formula  symmetry  system  theory  remark  result
BaCu3InS4  Ama2  S vacancy, site 4b at 0.25 0.41 0.73  HSE06  further charges may be stable  trap level E$_t$ − E$_v$ (+/0) 0.06 eV; trap depth E$_c$ − E$_t$ (+/0) 1.96 eV
FeB-type YbCu(210) surface  -  Cu termination above Yb  r2SCAN  -  Δz of surface Cu (positive away from the slab center) -0.20 Å
Co1 Cu3 Zr4  Pmm2, #25  -  r2SCAN  -  magnetic moment per atom 0.00 μ_B/atom
N1 Zr3  R$\bar{3}$c, #167  -  HSE06  doubtful: it includes the strain energy of another functional's geometry  ΔH$_f$ -1.00 eV per atom
Mg1 Ru4 Sc5  P4/mmm, #123  -  r2SCAN  -  shear modulus G 47.6 GPa; Young's modulus 123 GPa; Poisson's ratio ν 0.30; theoretical density 6.08 g/cm³; bulk modulus −V(∂P/∂V) 96.4 GPa; universal elastic anisotropy index 0.57
CuS$_2$(110) (Pa$\bar{3}$)/K$_2$Te(110) (Fm$\bar{3}$m)  -  -  r²SCAN+rVV10  this method failed a lab check: work of separation  interface separation energy 0.736 J/m²
Ru1 Ta6 Ti1  I4/mmm, #139  -  SCAN+rVV10  -  average DOS within approximately ±0.2 eV of the Fermi level 1.002 states/eV per atom
C1 Ti1 W1  P$\bar{3}$m1, #164  -  HSE06  -  average DOS within approximately ±0.2 eV of the Fermi level 0.494 states/eV per atom
Sc5Au4Al  P4/mmm  -  r2SCAN  -  CIE 1976 lightness 71; CIELAB a* 6; b* coordinate in CIELAB colour space 7; chroma C* 9
In1 Ni4 Zr1  F$\bar{4}$3m, #216  -  r2SCAN  -  average net Bader charge per Zr atom 1.59 e; average net Bader charge per Ni atom -0.46 e; average net Bader charge per In atom 0.26 e
F9 In1 Tl3 V2  C2/m, #12  -  HSE06  -  magnitude of the largest V magnetic moment within atomic spheres 1.86 μB
Ca3 Sn1 Te4  P4/mmm, #123  -  Meep, on r²SCAN with the gap of HSE06  -  wire grid polarizer contrast ratio at 248 nm 29.0 dB; transmission of the wire grid at 248 nm 44 %
inverse spinel MgGa2O4  Imma  holes  r²SCAN+SOC  -  S at carrier concentration 1e+18 cm⁻³ and T = 600 K 795 uV/K; S at carrier concentration 1e+19 cm⁻³ and T = 600 K 597 uV/K; S at carrier concentration 1e+20 cm⁻³ and T = 600 K 400 uV/K; S at carrier concentration 1e+21 cm⁻³ and T = 600 K 218 uV/K
V2O2F3  P-1  -  r²SCAN+U  -  saturation magnetisation μ_0M_s 0.46 T
Li4Pd2TlGe  P-4m2  -  r2SCAN  -  electric field gradient V$_{zz}$ at Pd 2.48 ×10²¹ V/m²; quadrupole asymmetry parameter for palladium 0.84; unsigned quadrupole coupling constant (QCC) of Pd 39.6 MHz; highest-frequency Pd NQR line 10.8 MHz; electric field gradient V$_{zz}$ at Tl -5.63 ×10²¹ V/m²; quadrupole asymmetry parameter for thallium 0.00
Ag1 Mg1 Zr2  P4mm, #99  -  r2SCAN  -  mean atomic volume 21.2 Å3/atom
K2 Mn1 Se2  Ibam, #72  -  r²SCAN+rVV10  -  rms atomic displacement of potassium per Cartesian direction at 0 K 0.066 Å; rms atomic displacement of manganese per Cartesian direction at 0 K 0.050 Å; rms atomic displacement of selenium per Cartesian direction at 0 K 0.050 Å
Bi1 Li2 Rb4 Sb1  Amm2, #38  uniaxial ε_[001] = +3%, ε$_⊥$ = 0  HSE12  -  softest optical mode frequency at q = 0 (negative if unstable) 40.60 cm-1
Ni1 Ti2 W1  Fm$\bar{3}$m, #225  ε_[001] = +1%, uniaxial  r2SCAN  without LO-TO splitting  highest-frequency Γ mode without LO–TO splitting 282 cm-1
Bi2 Hf1 O6 Pb1  R3, #146  -  DD-RSH-CAM  -  calculated minimum direct band gap 4.015 eV; median optical transition energy 7.537 eV
BaIrB  P4/nmm  -  r²SCAN+rVV10  -  ΔH$_f$ -0.48 eV per atom
Ba$_2$CaWO$_6$ (barium calcium tungstate)  I4/m, #87  -  r2SCAN  -  vibrational free energy at 50 K 55 meV/atom; vibrational free energy at 100 K 52 meV/atom; vibrational free energy at 200 K 38 meV/atom; vibrational free energy at 298 K 15 meV/atom; vibrational free energy at 600 K -92 meV/atom; vibrational free energy at 1000 K -290 meV/atom
ordered Sr$_{0.5}$Ca$_{0.5}$Sn  Pmc2$_1$, #26  -  r2SCAN  -  unscreened free-electron (Drude) plasma energy 2.05 eV; lowest bare plasma energy over all polarisations 1.58 eV; lowest plasmon energy 11.65 eV; α$_s$ (opaque sample) 58 %; visible light transmittance of a 10 nm film 22 %; bandwidth of hyperbolic dispersion 0.00 eV
F1 Se1  P1, #1  -  r²SCAN+rVV10  -  B$_0$ 13 GPa